{"compound": "PbMgSe2", "space_group": "R-3m", "method": "GGA-PBEsol", "bulk modulus [GPa]": 59}
{"compound": "NbAlC2", "space_group": "P3m1", "method": "PET-OMat-S (machine-learned potential)", "bulk modulus [GPa]": 195}
{"compound": "VPtB", "space_group": "Cmcm", "method": "r²SCAN", "bulk modulus [GPa]": 260}
{"compound": "SrCo2B2", "space_group": "I4/mmm", "method": "r²SCAN", "bulk modulus [GPa]": 110}
{"compound": "rock-salt RbCl", "space_group": "Fm-3m", "method": "GGA-PBE", "bulk modulus [GPa]": 14, "experiment": "bulk modulus = 15.6 GPa (ultrasonic)"}
{"compound": "HgZnSe2", "space_group": "P3m1", "method": "PET-OMAD-S (machine-learned potential)", "bulk modulus [GPa]": 55}
{"compound": "LiV3N4", "space_group": "Cmmm", "system": "no spin", "method": "r²SCAN", "bulk modulus [GPa]": 276}
{"compound": "AgBi2Se3Cl", "space_group": "P21/m", "method": "r2SCAN+rVV10", "bulk modulus [GPa]": 50}